First-principles data

r2SCAN run on BaRh₅ [P6/mmm] finished: unit cell volume (6 atoms) = 107.7 Å³
BLYP run on ordered In₀.₆Al₀.₄P₀.₄As₀.₆ [Imm2] finished: unit cell volume (20 atoms) = 549.5 Å³
MACE-MPA-0+D3(BJ) (machine-learned potential) run on ZrTi₃O₈ [Cmmm] finished: unit-cell volume = 267.0 Å³, number of formula units Z = 2
PBEsol run on TaNb3CN [Imm2] finished: volume of the unit cell (Z = 2) = 164.0 Å³, volume per atom = 13.67 Å³